DFT results

PdNiCu2(11-20) (space group R-3m), t_film = 6.5 Å by DFT-HSE06 -> net magnetization 0.2 μ_B/atom
euclase (BeAlSiO4(OH)) by DFT-HSE06 -> electronic dielectric constant 2.70, index of refraction 1.64, birefringence magnitude 0.019, reflectance in the transparent region below the gap 0.059, clamped-ion polarisability 6.74 Å³ per formula unit [experiment: refractive index 1.655 (euclase, single crystal, at 589 nm, single value), size of the birefringence 0.019 (euclase, single crystal, at 589 nm)]
rhombohedral LaCuO3 by DFT-r2SCAN -> bulk modulus K 176 GPa
CdZn7Se8 (space group F-43m), Se on Zn's site, site 24g at 0.0 0.25 0.25 by r2SCAN with HSE06 band edges (remark: further charges may be stable) -> unpaired electron count at charge +2 0.00, unpaired electron count at charge +1 1, unpaired electron count at charge 0 0.00, unpaired electron count at charge -2 0.00
NaLiRhF5 (space group C2/c) by DFT-r2SCAN -> Li–F nearest-neighbor distance 1.82 angstrom, Rh–F nearest-neighbor distance 1.98 angstrom, Na–F nearest-neighbor distance 2.29 angstrom
Sr2MgAs2 (space group Ibam) by DFT-HSE06 -> calculated Eg 1.9 eV
SmPdZn (space group P-62m) by DFT-r2SCAN -> Im ε_inter at ħω = 0.5 eV 101, Im ε_inter at ħω = 0.75 eV 58, Im ε_inter at ħω = 1 eV 39, Im ε_inter at ħω = 1.25 eV 22, Im ε_inter at ħω = 1.5 eV 18, Im ε_inter at ħω = 2 eV 13
NaLi3SiO4 (space group I4_1/a), Al_Si center by DFT-HSE06 (remark: further charges may be stable) -> acceptor ionization energy (0/−) 1.35 eV, (0/−) charge transition level below the CBM 5.12 eV
PbCo2SbO6 (space group R3) by DFT-HSE06 -> size of the largest magnetic moment inside any cobalt atomic sphere 2.58 μ_B
Sr2ZnSbAs (space group Cmc2_1) by r2SCAN + SOC -> valence-band spin splitting Δv 14 meV, linear spin-splitting coefficient for holes 0.69 eV Å, conduction-electron spin splitting 5 meV
Rb3CePu2Te6 (space group C2/m) by r2SCAN+rVV10 -> average Bader charge of Rb 0.78 e, average Bader charge of Ce 1.72 e, average Bader charge of Pu 1.63 e, average Bader charge of Te -1.22 e
C11H11N3O2S (space group P-1) by r2SCAN+rVV10 -> C 2p PDOS per atom integrated over occupied states 2.8, centroid of the occupied C 2p PDOS (E_VBM = 0) -4.70 eV, H 1s PDOS per atom integrated over occupied states 0.7, centroid of the occupied H 1s PDOS (E_VBM = 0) -5.61 eV, O 2p PDOS per atom integrated over occupied states 4.8, centroid of the occupied O 2p PDOS (E_VBM = 0) -3.25 eV
ScHfTaO6 (space group P4_2nm) by DFT-r2SCAN -> main component Vzz of the EFG tensor at Sc 2.21 ×10²¹ V/m², (Vxx − Vyy)/Vzz at the Sc site 0.15, magnitude of CQ(Sc) 11.8 MHz, max. NQR freq. (Sc) 2.52 MHz, main component Vzz of the EFG tensor at Hf 14.5 ×10²¹ V/m², (Vxx − Vyy)/Vzz at the Hf site 0.66
C15H17N3O (space group P-1) by r2SCAN+rVV10 -> average Bader charge of C 0.25 e, average Bader charge of H 0.08 e, average Bader charge of O -1.23 e, average Bader charge of N -1.29 e
FeRh3Bi8 (space group Cm) by r2SCAN+rVV10 -> net magnetization 0.0 μ_B/atom
Ca2IrB10 (space group Pbam) by DFT-r2SCAN -> main component Vzz of the EFG tensor at Ca 1.53 ×10²¹ V/m², (Vxx − Vyy)/Vzz at the Ca site 0.02, magnitude of CQ(Ca) 1.51 MHz, max. NQR freq. (Ca) 0.324 MHz